Calculations on tetragonal CsPb2Br5 (I4/mcm) with BEEF-vdW yield an E$_{form}$ of -1.23 eV/atom.
With DFT-r2SCAN, we obtain for tetragonal BaTiN2 (barium titanium nitride) (P4/nmm) an E$_{form}$ of -1.57 eV/atom.
With DFT-r2SCAN, we obtain for Ca2Rh3PdAs4 (P-4m2) an E$_{form}$ of -0.81 eV/atom.
With DFT-r2SCAN, we obtain for Y4AuGa3 (Pmm2) an E$_{form}$ of -0.78 eV/atom.